Task: estimate the r2SCAN result for Ba3Ta4O12 in Im-3m.
Answer: DOS at the Fermi level 0.18 per eV per atom

Q: What does r²SCAN+U give for In2V2O7(110) in Cm (O termination above V, from the bulk band edges)?
A: The surface ionisation energy is 5.08 eV.

Task: estimate the r²SCAN+U result for Ca2TiWO6 in P2_1/c.
Answer: ρ_calc 5.83 g/cm3 and formation energy ΔEcp relative to the most competing phases 51 meV/atom

Task: estimate the a dielectric-dependent hybrid with spin–orbit coupling result for BaTiO3/KNbO3 on KNb0.5Sb0.5O3(001) (remark: this method failed a lab check: barrier for electrons).
Answer: conduction band step from BaTiO3 to KNbO3 -0.357 eV